Simulation summary

| Formula | Space group | Case | Functional | Remark | Highest Γ-point phonon frequency [cm⁻¹] | measured |
|---|---|---|---|---|---|---|
| TiO2-II | - | -1% (001) biaxial strain | r²SCAN | without LO-TO splitting | 835 | unstrained TiO2 (rutile, P42/mnm): highest zone-centre phonon = 826 cm⁻¹ (B2g, highest Raman-active mode) |
| PoTeSe4 | P2/m, monoclinic | applied [100]–[010] shear of +3.6% | LDA | without LO-TO splitting | 210 | - |
| Sn2KCsAs2 | P3m1, trigonal | - | PET-OMat-S+D3(BJ) (machine-learned potential) | without LO-TO splitting | 216 | - |
| TaLiNa2S4 | P-42m, tetragonal | -2% [100] uniaxial strain | PBEsol | without LO-TO splitting | 443 | - |
| AlB2N3 | Cmc2_1, orthorhombic | pressure: 8 GPa | r²SCAN | without LO-TO splitting | 1153 | - |
| BiNiNO | P4/nmm, tetragonal | - | PET-OMat-S (machine-learned potential) | without LO-TO splitting | 434 | - |
| chalcopyrite NaPN2 | I-42d | - | r²SCAN | without LO-TO splitting | 1110 | - |
| IrSbS | Pca2_1, orthorhombic | - | r²SCAN | without LO-TO splitting | 365 | - |
| ordered LiSe0.75S0.25 | P3m1, trigonal | - | BLYP | without LO-TO splitting | 308 | - |
| C6H8N2O2 | P2_1/c, monoclinic | pressure: 8 GPa | MACE-MPA-0+D3(BJ) (machine-learned potential) | without LO-TO splitting | 3133 | - |
| WCoNi2 | I4/mmm | - | PBEsol | without LO-TO splitting | 278 | - |
| FeHfH | Pmma, orthorhombic | - | PBEsol | without LO-TO splitting | 1499 | - |
| ZrHf2N2 | R3m, rhombohedral | - | PBEsol | without LO-TO splitting | 503 | - |
| InNb2 | Cmcm, orthorhombic | - | r²SCAN | without LO-TO splitting | 227 | - |
| WTi | Cmmm, orthorhombic | - | r²SCAN | without LO-TO splitting | 285 | - |
| RbBrF2 | R-3m, rhombohedral | -1.5% (0001) biaxial strain | vdW-DF-cx | without LO-TO splitting | 453 | - |
| Zr2Te3SeCl4 | Cm, monoclinic | - | PBEsol | doubtful: it relaxed to a cell whose proportions differ from the given one's by over 8%; without LO-TO splitting | 279 | - |
| RhAuF6 | R-3, rhombohedral | - | r²SCAN | without LO-TO splitting | 525 | - |
| InZn3Zr2 | Pmm2, orthorhombic | - | PBEsol | without LO-TO splitting | 244 | - |
| Ru4MoY3 | P4/mmm, tetragonal | - | PBEsol | without LO-TO splitting | 238 | - |
| Hg2Mg2SeTe3 | P3m1, trigonal | - | MACE-MPA-0 (machine-learned potential) | without LO-TO splitting | 246 | - |
| Cl3F | Cmc21 | at 8 GPa | PET-OMAD-S+D3(BJ) (machine-learned potential) | without LO-TO splitting | 456 | - |
| ReLi5O6 | C2/m, monoclinic | - | r²SCAN | without LO-TO splitting | 814 | - |
| L12 Pt3Pb | Pm-3m | - | LDA | without LO-TO splitting | 161 | - |